Calculated properties

r2SCAN with spin–orbit coupling gives holes in Bi3O4F in P2/c a 600 K Seebeck coefficient when doped to 1e+18 carriers per cubic centimeter of 686 uV/K, a 600 K Seebeck coefficient when doped to 1e+19 carriers per cubic centimeter of 488 uV/K, a 600 K Seebeck coefficient when doped to 1e+20 carriers per cubic centimeter of 290 uV/K and a 600 K Seebeck coefficient when doped to 1e+21 carriers per cubic centimeter of 101 uV/K.

r2SCAN with spin–orbit coupling gives p-type carriers in Na3B3O4(OH)4 in Cc, no. 9 (remark: The holes are so heavy that they may hop rather than move in bands, which the calculation assumes) a 600 K Seebeck coefficient when doped to 1e+18 carriers per cubic centimeter of 827 uV/K, a 600 K Seebeck coefficient when doped to 1e+19 carriers per cubic centimeter of 629 uV/K, a 600 K Seebeck coefficient when doped to 1e+20 carriers per cubic centimeter of 430 uV/K and a 600 K Seebeck coefficient when doped to 1e+21 carriers per cubic centimeter of 230 uV/K.

HSE06 with spin–orbit coupling gives p-type carriers in wakefieldite (yttrium orthovanadate) a 600 K Seebeck coefficient when doped to 1e+18 carriers per cubic centimeter of 811 uV/K, a 600 K Seebeck coefficient when doped to 1e+19 carriers per cubic centimeter of 613 uV/K, a 600 K Seebeck coefficient when doped to 1e+20 carriers per cubic centimeter of 415 uV/K and a 600 K Seebeck coefficient when doped to 1e+21 carriers per cubic centimeter of 228 uV/K.

r2SCAN with spin–orbit coupling predicts that p-type carriers in intermetallic YbMgGa4 in P-6m2, no. 187 (remark: The undoped crystal's own electrons and holes change the coefficient by 10 μV/K or more up to 10²¹ per cm³ at 300 K, up to 10²¹ at 600 K and up to 10²¹ at 900 K, and the second set's often at heavier doping and lower temperature too. Those values, of which some even have their sign reversed, hang on the overlap, and on giving electrons and holes the same relaxation time. r2SCAN can close a real gap. HSE06 gives these bands no gap) has a 600 K Seebeck coefficient when doped to 1e+18 carriers per cubic centimeter of -54 uV/K, a 600 K Seebeck coefficient when doped to 1e+19 carriers per cubic centimeter of -54 uV/K, a 600 K Seebeck coefficient when doped to 1e+20 carriers per cubic centimeter of -55 uV/K and a 600 K Seebeck coefficient when doped to 1e+21 carriers per cubic centimeter of -60 uV/K.

r2SCAN with spin–orbit coupling predicts that p-type carriers in ZrTi2Ni4Sb4 (zirconium titanium nickel antimonide) in I-42m, no. 121 (remark: The undoped crystal's own electrons and holes change the coefficient by 10 μV/K or more up to 10¹⁸ per cm³ at 600 K and up to 10¹⁹ at 900 K, and the second set's often at heavier doping and lower temperature too. Those values, of which some even have their sign reversed, hang on the gap, and on giving electrons and holes the same relaxation time. HSE06 gives these bands a gap of 0.92 eV) has a 600 K Seebeck coefficient when doped to 1e+18 carriers per cubic centimeter of 687 uV/K, a 600 K Seebeck coefficient when doped to 1e+19 carriers per cubic centimeter of 585 uV/K, a 600 K Seebeck coefficient when doped to 1e+20 carriers per cubic centimeter of 388 uV/K and a 600 K Seebeck coefficient when doped to 1e+21 carriers per cubic centimeter of 195 uV/K.

HSE06 with spin–orbit coupling gives n-type carriers in ordered Mg0.5Hg0.5S in P3m1, no. 156 a 600 K Seebeck coefficient when doped to 1e+18 carriers per cubic centimeter of -359 uV/K, a 600 K Seebeck coefficient when doped to 1e+19 carriers per cubic centimeter of -175 uV/K and a 600 K Seebeck coefficient when doped to 1e+20 carriers per cubic centimeter of -55 uV/K.

r2SCAN with spin–orbit coupling predicts that p-type carriers in BaSr2Sb2 (barium strontium antimonide) in P-3m1, no. 164 (remark: The undoped crystal's own electrons and holes change the coefficient by 10 μV/K or more up to 10¹⁸ per cm³ at 900 K, and the second set's often at heavier doping and lower temperature too. Those values hang on the gap, and on giving electrons and holes the same relaxation time. r2SCAN usually makes a gap too narrow. HSE06 gives these bands a gap of 1.58 eV) has a 600 K Seebeck coefficient when doped to 1e+18 carriers per cubic centimeter of 656 uV/K, a 600 K Seebeck coefficient when doped to 1e+19 carriers per cubic centimeter of 459 uV/K, a 600 K Seebeck coefficient when doped to 1e+20 carriers per cubic centimeter of 271 uV/K and a 600 K Seebeck coefficient when doped to 1e+21 carriers per cubic centimeter of 121 uV/K.

HSE06 with spin–orbit coupling gives n-type carriers in Cu2ZrTeSe2 in C2/m, no. 12 a 600 K Seebeck coefficient when doped to 1e+18 carriers per cubic centimeter of -484 uV/K, a 600 K Seebeck coefficient when doped to 1e+19 carriers per cubic centimeter of -373 uV/K, a 600 K Seebeck coefficient when doped to 1e+20 carriers per cubic centimeter of -188 uV/K and a 600 K Seebeck coefficient when doped to 1e+21 carriers per cubic centimeter of -35 uV/K.

r2SCAN with spin–orbit coupling predicts that holes in BaYGaS4 in P21/m has a 600 K Seebeck coefficient when doped to 1e+18 carriers per cubic centimeter of 648 uV/K, a 600 K Seebeck coefficient when doped to 1e+19 carriers per cubic centimeter of 450 uV/K, a 600 K Seebeck coefficient when doped to 1e+20 carriers per cubic centimeter of 256 uV/K and a 600 K Seebeck coefficient when doped to 1e+21 carriers per cubic centimeter of 75 uV/K.

HSE06 with spin–orbit coupling gives holes in Ba(SCN)2 in C2/c (remark: The holes are so heavy that they may hop rather than move in bands, which the calculation assumes) a 600 K Seebeck coefficient when doped to 1e+18 carriers per cubic centimeter of 808 uV/K, a 600 K Seebeck coefficient when doped to 1e+19 carriers per cubic centimeter of 610 uV/K, a 600 K Seebeck coefficient when doped to 1e+20 carriers per cubic centimeter of 412 uV/K and a 600 K Seebeck coefficient when doped to 1e+21 carriers per cubic centimeter of 216 uV/K.

r2SCAN with spin–orbit coupling predicts that p-type carriers in CaYBiSe4 (calcium yttrium bismuth selenide) in P2/m, no. 10 has a 600 K Seebeck coefficient when doped to 1e+18 carriers per cubic centimeter of 662 uV/K, a 600 K Seebeck coefficient when doped to 1e+19 carriers per cubic centimeter of 466 uV/K, a 600 K Seebeck coefficient when doped to 1e+20 carriers per cubic centimeter of 285 uV/K and a 600 K Seebeck coefficient when doped to 1e+21 carriers per cubic centimeter of 126 uV/K.

r2SCAN with spin–orbit coupling gives p-type carriers in LiBiO2 (lithium bismuth oxide) in Ibam, no. 72 a 600 K Seebeck coefficient when doped to 1e+18 carriers per cubic centimeter of 682 uV/K, a 600 K Seebeck coefficient when doped to 1e+19 carriers per cubic centimeter of 483 uV/K, a 600 K Seebeck coefficient when doped to 1e+20 carriers per cubic centimeter of 286 uV/K and a 600 K Seebeck coefficient when doped to 1e+21 carriers per cubic centimeter of 96 uV/K.

r2SCAN with spin–orbit coupling gives p-type carriers in rubidium hexafluorozirconate (Rb2ZrF6) in P-3m1, no. 164 (remark: The holes are so heavy that they may hop rather than move in bands, which the calculation assumes) a 600 K Seebeck coefficient when doped to 1e+18 carriers per cubic centimeter of 916 uV/K, a 600 K Seebeck coefficient when doped to 1e+19 carriers per cubic centimeter of 718 uV/K, a 600 K Seebeck coefficient when doped to 1e+20 carriers per cubic centimeter of 520 uV/K and a 600 K Seebeck coefficient when doped to 1e+21 carriers per cubic centimeter of 321 uV/K.

r2SCAN with spin–orbit coupling predicts that electrons in RbVO2(SO4)·3H2O in P21 (remark: The electrons are so heavy that they may hop rather than move in bands, which the calculation assumes) has a 600 K Seebeck coefficient when doped to 1e+18 carriers per cubic centimeter of -794 uV/K, a 600 K Seebeck coefficient when doped to 1e+19 carriers per cubic centimeter of -595 uV/K, a 600 K Seebeck coefficient when doped to 1e+20 carriers per cubic centimeter of -396 uV/K and a 600 K Seebeck coefficient when doped to 1e+21 carriers per cubic centimeter of -192 uV/K.

HSE06 with spin–orbit coupling predicts that n-type carriers in B2 rhodium aluminide has a 600 K Seebeck coefficient when doped to 1e+18 carriers per cubic centimeter of -6 uV/K, a 600 K Seebeck coefficient when doped to 1e+19 carriers per cubic centimeter of -6 uV/K, a 600 K Seebeck coefficient when doped to 1e+20 carriers per cubic centimeter of -6 uV/K and a 600 K Seebeck coefficient when doped to 1e+21 carriers per cubic centimeter of -7 uV/K.

r2SCAN with spin–orbit coupling predicts that n-type carriers in Ir6Sn5B2 (iridium tin boride) in P-62m, no. 189 (remark: The undoped crystal's own electrons and holes change the coefficient by 10 μV/K or more up to 10²¹ per cm³ at 300 K, up to 10²¹ at 600 K and up to 10²¹ at 900 K, and the second set's often at heavier doping and lower temperature too. Those values, of which some even have their sign reversed, hang on the overlap, and on giving electrons and holes the same relaxation time. r2SCAN can close a real gap. HSE06 gives these bands no gap) has a 600 K Seebeck coefficient when doped to 1e+18 carriers per cubic centimeter of 1 uV/K, a 600 K Seebeck coefficient when doped to 1e+19 carriers per cubic centimeter of 1 uV/K, a 600 K Seebeck coefficient when doped to 1e+20 carriers per cubic centimeter of 0 uV/K and a 600 K Seebeck coefficient when doped to 1e+21 carriers per cubic centimeter of 0 uV/K.